First-principles data

formula & space group & method & result \\
\hline
BeAl2VO6 & Pnma & r2SCAN+U & conventional cell volume 345.6 Å³; number of atoms in the cell 40 \\
Au$_{2}$Ag$_{7}$PdSn$_{2}$ & Cm, monoclinic & PBEsol & unit-cell volume (24 atoms) 418.7 Å³; volume per atom 17.45 Å³ \\